Computed values

In3S4 (Fd-3m)
functional: DFT (r2SCAN)
superconducting gap parameter Δ: 2.3 meV
relative spread of the superconducting gap: 40 %
superconducting London penetration depth: 87 nm
SC coherence length (ξ): 22 nm
γ (with electron-phonon mass enhancement): 13 mJ/(K² mol of formula units)
spin-summed density of states at the Fermi energy: 0.32 per eV per atom

PdSbSe (P213)
functional: DFT (r2SCAN)
superconducting gap parameter Δ: 0.062 meV
superconducting London penetration depth: 81 nm
SC coherence length (ξ): 850 nm
γ (with electron-phonon mass enhancement): 5.5 mJ/(K² mol of formula units)
spin-summed density of states at the Fermi energy: 0.54 per eV per atom
Drude plasma frequency: 2.9 eV

YPt4Au (F-43m)
functional: PBEsol + SOC
superconducting gap parameter Δ: 0.30 meV
relative spread of the superconducting gap: 31 %
superconducting London penetration depth: 59 nm
SC coherence length (ξ): 190 nm
γ (with electron-phonon mass enhancement): 15 mJ/(K² mol of formula units)
spin-summed density of states at the Fermi energy: 0.61 per eV per atom

Hf2NbTe2 (I4/mmm)
functional: DFT (r2SCAN)
superconducting gap parameter Δ: 0.024 meV
superconducting London penetration depth: 66 nm
SC coherence length (ξ): 3300 nm
γ (with electron-phonon mass enhancement): 7.2 mJ/(K² mol of formula units)
spin-summed density of states at the Fermi energy: 0.45 per eV per atom
Drude plasma frequency: 3.5 eV

SrPdIn4 (Cmcm)
functional: DFT (r2SCAN)
superconducting gap parameter Δ: 0.040 meV
superconducting London penetration depth: 47 nm
SC coherence length (ξ): 3000 nm
γ (with electron-phonon mass enhancement): 7.2 mJ/(K² mol of formula units)
spin-summed density of states at the Fermi energy: 0.36 per eV per atom
Drude plasma frequency: 5.0 eV

Hf4BN3 (Pm-3m)
functional: PBEsol + SOC
superconducting gap parameter Δ: 0.33 meV
relative spread of the superconducting gap: 62 %
superconducting London penetration depth: 44 nm
SC coherence length (ξ): 300 nm
γ (with electron-phonon mass enhancement): 7.9 mJ/(K² mol of formula units)
spin-summed density of states at the Fermi energy: 0.27 per eV per atom

A15 V3Sb
functional: PBEsol + SOC
superconducting gap parameter Δ: 0.031 meV
superconducting London penetration depth: 110 nm
SC coherence length (ξ): 1100 nm
γ (with electron-phonon mass enhancement): 5.8 mJ/(K² mol of formula units)
spin-summed density of states at the Fermi energy: 0.45 per eV per atom
Drude plasma frequency: 2.0 eV

Y2Pd4P3 (I-4m2)
functional: DFT (r2SCAN)
superconducting gap parameter Δ: 0.14 meV
relative spread of the superconducting gap: 100 %
superconducting London penetration depth: 85 nm
SC coherence length (ξ): 460 nm
γ (with electron-phonon mass enhancement): 7.7 mJ/(K² mol of formula units)
spin-summed density of states at the Fermi energy: 0.23 per eV per atom

Y4Ga6Al7 (Im-3m)
functional: DFT (r2SCAN)
superconducting gap parameter Δ: 0.063 meV
superconducting London penetration depth: 55 nm
SC coherence length (ξ): 1500 nm
γ (with electron-phonon mass enhancement): 19 mJ/(K² mol of formula units)
spin-summed density of states at the Fermi energy: 0.34 per eV per atom
Drude plasma frequency: 4.3 eV

Nb10Ge7 (P-31m)
functional: DFT (r2SCAN)
superconducting gap parameter Δ: 0.27 meV
relative spread of the superconducting gap: 23 %
superconducting London penetration depth: 89 nm
SC coherence length (ξ): 150 nm
γ (with electron-phonon mass enhancement): 33 mJ/(K² mol of formula units)
spin-summed density of states at the Fermi energy: 0.55 per eV per atom

Sr3Mg6In5 (Immm)
functional: DFT (r2SCAN)
superconducting gap parameter Δ: 0.20 meV
relative spread of the superconducting gap: 40 %
superconducting London penetration depth: 72 nm
SC coherence length (ξ): 310 nm
γ (with electron-phonon mass enhancement): 28 mJ/(K² mol of formula units)
spin-summed density of states at the Fermi energy: 0.55 per eV per atom

Ca4Pd5P5 (Cmcm)
functional: DFT (PBEsol)
superconducting gap parameter Δ: 0.036 meV
superconducting London penetration depth: 75 nm
SC coherence length (ξ): 1900 nm
γ (with electron-phonon mass enhancement): 15 mJ/(K² mol of formula units)
spin-summed density of states at the Fermi energy: 0.33 per eV per atom
Drude plasma frequency: 3.1 eV